Computed values

PtCuLa2O6 (C2/m, monoclinic) by r2SCAN => me* 4.20 m₀
AlPSe (C2/m, monoclinic) by r²SCAN+rVV10 => me* 0.31 m₀
ZrTb2S5 (Pnma, orthorhombic) by r2SCAN => me* 0.78 m₀
NpAgLiO5 (C2/c, monoclinic) by r2SCAN => me* 3.70 m₀
Au2SeCl2 (P-1, triclinic) by r²SCAN+rVV10 => me* 0.62 m₀
Na2Y2O7B2 (P21/c, monoclinic) by r2SCAN => me* 0.66 m₀
Li2GaAlO4 (Pmn21) by r2SCAN => me* 0.44 m₀
Li2PaUN4 (I-4m2) by r2SCAN => me* 4.40 m₀
tristrontium magnesium disilicate (P-3m1, trigonal) by r2SCAN => me* 0.43 m₀
SnPdF6 (R-3m, rhombohedral) by PBEsol => me* 0.52 m₀
C8H10INO (P-1, triclinic) by r²SCAN+D3(BJ)-ATM => me* 3.25 m₀
Fr2Rb3KH6 (Cm) by MGGAC (remark: doubtful) => me* 0.52 m₀